DFT results

Formula, Symmetry, Functional, Result
Mg2Ge2PSb3, C2, r2SCAN, conventional cell volume (16 atoms) 459.9 Å³
Na4Au2SbAs, Amm2, PET-OMAD-S (machine-learned potential), conventional cell volume 378.2 Å³; number of formula units Z 2
RbWPN4, P6_3, r2SCAN, conventional cell volume (Z = 2) 240.0 Å³
Ho3Ge4Si, P-62c, r2SCAN, conventional cell volume 332.2 Å³; number of atoms in the cell 16; volume per atom 20.76 Å³